Simulation summary

formula  space group  case  functional  frequency below which heat is carried (50%) [cm-1]  frequency below which heat is carried (90%) [cm-1]
Zn<sub>3</sub>MnSe<sub>4</sub>  No. 121  temperature: 300 K  r²SCAN  38  97